Simulation summary

formula, symmetry, functional, remark, magnetic moment per formula unit [μB]
Ta2Ru3, C2/m, DFT-r2SCAN, -, 0.00
GaCr8Te16, P3m1, r2SCAN+rVV10, the magnetic order is undecided, 0.00
PbLuMn2Te8, "Amm2, #38", r2SCAN+rVV10, -, 0.02
NaFeP2S7, "C2, #5", DFT-PBEsol, another spin order may be lower, 1.00